Calculated properties

full-Heusler Ba2AuSb was studied in r2SCAN, where its mean atomic volume equals 35 Å3/atom.

Within HSE06, Tl on Al's site in amorphous Al2O3 (remark: this method failed its lab check; a learned potential made the glass) is found to have a σ of ε(0/-1) − E_VBM over sites of 0.46 eV, a σ of ε(-1/-2) − E_VBM over sites of 0.46 eV and a σ of ε(0/-2) − E_VBM over sites of 0.31 eV.

F on O's site in Na2Ta4O11 (space group R-3c) (site 36f at 0.03 0.28 0.53) was studied in r²SCAN with HSE06 band edges (remark: further charges may be stable), where its 0–0 transition energy for hole capture starting from charge state 0 equals 4.62 eV, its Franck-Condon shift d_FC for capture of a hole by a center of charge 0 equals 0.66 eV, its mean phonon energy of the q → q + 1 hole-capture transition with q = 0 equals 84 meV, its lower limit of the Huang-Rhys parameter for hole capture at q = 0 equals 7.9, its classical NMP hole-capture barrier (initial charge state 0) equals 5.94 eV and its emission peak energy for radiative hole capture in charge state 0 equals 3.96 eV.

Within r2SCAN, hexagonal YMgZn2 (space group P6_3/mmc) is found to have an average Bader charge of Y of 1.49 e, an average Bader charge of Mg of 1.41 e and an average Bader charge of Zn of -1.45 e.

Within r²SCAN with HSE06 band edges, a V_Ge center in tetragonal Ca4GeP4 (space group P4_2/nmc) (in the growth that favours it most) (remark: further charges may be stable) is found to have a defect formation energy ΔH_D,q (q = +4, E_F = E_V) of 1.09 eV, a defect formation energy ΔH_D,q (q = +3, E_F = E_V) of 0.63 eV, a defect formation energy ΔH_D,q (q = +2, E_F = E_V) of 0.43 eV, a defect formation energy ΔH_D,q (q = 0, E_F = E_V) of 1.77 eV, a defect formation energy ΔH_D,q (q = -1, E_F = E_V) of 2.93 eV and a defect formation energy ΔH_D,q (q = -2, E_F = E_V) of 3.74 eV.

cubic AcVO3 (space group Pm-3m) was studied in r2SCAN, where its largest atomic magnetic moment equals 1.37 μB, its magnetisation μ_0M equals 0.00 T, its absolute DOS spin polarization at E_F equals 0.00 % and its energy of the lowest non-ferromagnetic order relative to the ferromagnetic state equals -85 meV per magnetic atom.

Within r2SCAN, tetragonal CuGaSiSe4 (space group I-4) is found to have a single-crystal elastic constant C16 of -0.4 GPa.

A V_Ra^0 center in cubic Ra2CaSeO6 (space group Fm-3m) (40-atom cell) was studied in LAK, where its net magnetic moment of the simulation cell (spin only) equals 2 μB and its largest atomic spin magnetic moment equals 0.088 μB.

cubic ErPdBi (space group F-43m) was studied in HSE03, where its largest atomic spin magnetic moment equals 3.023 μB.

orthorhombic K2TiAs2 (space group Ibam) was studied in r²SCAN+rVV10, where its net spin moment equals 0.0 Bohr magnetons per atom.

Within r²SCAN with HSE06 band edges, a Cl_O center in scheelite-type strontium chromate(VI) (in the growth that favours it most) (remark: further charges may be stable) is found to have a defect formation energy with E_F halfway between the VBM and CBM of 1.63 eV.

Within r2SCAN, a (110) slab of orthorhombic manganese ditelluride (space group Pnnm) (outermost layer Te, subsurface Te and 2 Mn) is found to have a local magnetic moment of the topmost Mn atoms of 4.07 μB.

monoclinic Cs6H3ClF2 (space group C2/m) was studied in HSE06, where its calculated direct gap E_g^dir equals 4.34 eV and its calculated energy gap including spin-orbit interaction equals 4.22 eV.

Within r²SCAN+rVV10, Ti3VC2Ge2 (space group P3m1) is found to have a DOS within ~0.2 eV of E_F of 0.557 states/eV per atom.

orthorhombic Pd8InGe2 (space group Immm) was studied in r2SCAN, where its mean atomic volume equals 16 Å3/atom.

triclinic C20H20Cl2CoN4O10 (space group P-1) was studied in r²SCAN+rVV10, where its V_zz(Co) equals -12.3 ×10²¹ V/m², its η_Q(Co) equals 0.19, its magnitude of the Co quadrupole coupling constant equals 125 MHz, its maximum cobalt nuclear quadrupole resonance (NQR) frequency equals 26.7 MHz, its V_zz(Cl) equals 1.38 ×10²¹ V/m² and its η_Q(Cl) equals 0.15.

monoclinic CsAgWS4 (space group P2_1/m) was studied in r²SCAN+rVV10, where its ΔE_f equals -0.8 eV atom⁻¹.

an YOI/SnS heterobilayer was studied in r²SCAN+rVV10 with HSE06 band edges (remark: this method failed a lab check: barrier for holes), where its VBM of SnS relative to YOI equals 1.84 eV.

monoclinic Tl2BiScS4 (space group P2/m) was studied in r²SCAN+rVV10, where its m_e* (DOS) equals 0.31 m_0, its conduction band effective density of states N_c at 300 K equals 4.3e+18 cm^-3, its energy of the next conduction band above the lowest one equals 0.23 eV, its effective hole mass equals 0.49 m_0, its density of states effective mass of holes equals 0.52 m_0 and its effective density of states in the valence band at 300 K equals 9.5e+18 cm^-3.

Ti3GeN (space group Cmcm) was studied in r2SCAN, where its SC transition temperature (mu star = 0.10) equals 0.29 K and its SC transition temperature (mu star = 0.16) equals 0.00 K.

Within RS-DDH, ilmenite-type ZnGeO3 (space group R-3) (-1.5% biaxial strain in the (11-20) plane) is found to have a calculated E_g^dir of 5.443 eV.

Within r²SCAN+rVV10, Pt2ScInTe5 (space group C2/m) (no spin) is found to have a crystal density of 8.36 g/cm3, a cohesive energy E_c of 4.22 eV atom⁻¹ and a Fermi-level density of states of 0.232 per eV per atom.

Within r2SCAN, a V_O^0 center in hexagonal calcium zinc oxysulfide (space group P6_3mc) is found to have a net magnetic moment of the vacancy supercell relative to the pristine supercell of 0.00 μB.

triclinic C14H18N4O2 (space group P-1) was studied in r²SCAN+rVV10, where its calculated direct gap E_g^dir equals 1.77 eV.